LiSr2OsN4 (space group P2_1/m), 189Os Mössbauer spectrum by r2SCAN meta-GGA → osmium isomer shift δIS (rel. to Ir-189 source) -2.73 mm/s
Co6Ni5Ir (space group Cmmm) by r2SCAN meta-GGA → formation enthalpy 0.00 eV atom⁻¹
BaAg2MnV2O8 (space group P-3) by r²SCAN+U → T_MFA 8.6 K, paramagnetic Curie temperature θp 8.5 K
SrIrO4 (space group C2/c) by r2SCAN meta-GGA → Ir–O nearest-neighbor distance 1.85 Å, Sr–O nearest-neighbor distance 2.47 Å